With r2SCAN+rVV10, we obtain for monoclinic HgIn2S3I2 (#5) a cell volume of 488.6 Å³, a number of formula units Z of 2 and a volume per atom of 30.54 Å³.
With r²SCAN, we obtain for ScZr2Al6 (P6/mmm) a cell volume (Z = 1) of 162.2 Å³.